DFT results

According to DFT (r2SCAN), OsFeEuP₂ (I4̄m2, #119) has a ΔE_hull of 30 meV/atom, a cohesive energy of 5.12 eV/atom, a total density of states (TDOS) at E_F of 0.50 per eV per atom, a Sommerfeld parameter γ from the bare DOS at E_F of 5.90 mJ/(mol K²), a theoretical density of 8.86 g cm⁻³ and a formation energy per atom including spin-orbit coupling of -0.770 eV/atom. At the DFT (r2SCAN) level, Mg₂SrBa (P4/mmm, #123) shows a ΔE_hull of 39 meV/atom, a cohesive energy of 1.86 eV/atom, a total density of states (TDOS) at E_F of 0.79 per eV per atom, a Sommerfeld parameter γ from the bare DOS at E_F of 7.48 mJ/(mol K²) and a theoretical density of 2.89 g cm⁻³. At the r2SCAN+rVV10 level, Y₈AsTe₃S₃ (R3̄m, #166) shows a ΔE_hull of 58 meV/atom, a cohesive energy of 5.42 eV/atom, a total density of states (TDOS) at E_F of 0.34 per eV per atom, a Sommerfeld parameter γ from the bare DOS at E_F of 12.0 mJ/(mol K²), a theoretical density of 5.39 g cm⁻³ and a formation energy per atom including spin-orbit coupling of -1.781 eV/atom. According to DFT (r2SCAN), Cu₆Pd₁₂Ta (R3̄, #148) has a ΔE_hull of 33 meV/atom, a cohesive energy of 4.42 eV/atom, a total density of states (TDOS) at E_F of 0.36 per eV per atom, a Sommerfeld parameter γ from the bare DOS at E_F of 16.0 mJ/(mol K²), a theoretical density of 11.45 g cm⁻³ and a formation energy per atom including spin-orbit coupling of -0.184 eV/atom. At the DFT (r2SCAN) level, Ba2Pd2In3 (C2/m) shows a ΔE_hull of 34 meV/atom, a cohesive energy of 3.43 eV/atom, a total density of states (TDOS) at E_F of 0.53 per eV per atom, a Sommerfeld parameter γ from the bare DOS at E_F of 8.82 mJ/(mol K²) and a theoretical density of 7.16 g cm⁻³. According to r2SCAN+U, Ti₂Ba₂O₅ (P4/mmm, #123) has a ΔE_hull of 60 meV/atom, a total density of states (TDOS) at E_F of 0.13 per eV per atom, a Sommerfeld parameter γ from the bare DOS at E_F of 2.88 mJ/(mol K²) and a theoretical density of 5.75 g cm⁻³. At the r2SCAN+U level, Pu₂Cs₂Cl₇ (Cmmm, #65) shows a ΔE_hull of 17 meV/atom, a total density of states (TDOS) at E_F of 0.76 per eV per atom, a Sommerfeld parameter γ from the bare DOS at E_F of 19.6 mJ/(mol K²), a theoretical density of 4.41 g cm⁻³ and a DOS at E_F with SOC of 0.84 per eV per atom. At the DFT (r2SCAN) level, RuCoMnV (F4̄3m, #216) shows a ΔE_hull of 52 meV/atom, a cohesive energy of 4.95 eV/atom, a total density of states (TDOS) at E_F of 0.24 per eV per atom, a Sommerfeld parameter γ from the bare DOS at E_F of 2.32 mJ/(mol K²) and a theoretical density of 8.65 g cm⁻³. According to DFT (r2SCAN), Nb2NiGe (P21/m) has a ΔE_hull of 77 meV/atom, a cohesive energy of 5.74 eV/atom, a total density of states (TDOS) at E_F of 0.79 per eV per atom, a Sommerfeld parameter γ from the bare DOS at E_F of 7.48 mJ/(mol K²) and a theoretical density of 8.48 g cm⁻³. At the DFT (r2SCAN) level, IrNiZr (Imma, #74) shows a ΔE_hull of 42 meV/atom, a cohesive energy of 6.49 eV/atom, a total density of states (TDOS) at E_F of 1.05 per eV per atom, a Sommerfeld parameter γ from the bare DOS at E_F of 7.41 mJ/(mol K²), a theoretical density of 12.43 g cm⁻³ and a formation energy per atom including spin-orbit coupling of -0.678 eV/atom. At the DFT (r2SCAN) level, Rh₃Ca (C2/m, #12) shows a ΔE_hull of 51 meV/atom, a cohesive energy of 4.89 eV/atom, a total density of states (TDOS) at E_F of 1.07 per eV per atom, a Sommerfeld parameter γ from the bare DOS at E_F of 10.08 mJ/(mol K²) and a theoretical density of 8.42 g cm⁻³. According to DFT (r2SCAN), Sc2TiRh5B2 (P4/mbm) has a ΔE_hull of 0.0 meV/atom, a cohesive energy of 6.17 eV/atom, a total density of states (TDOS) at E_F of 0.21 per eV per atom, a Sommerfeld parameter γ from the bare DOS at E_F of 5.1 mJ/(mol K²) and a theoretical density of 8.36 g cm⁻³.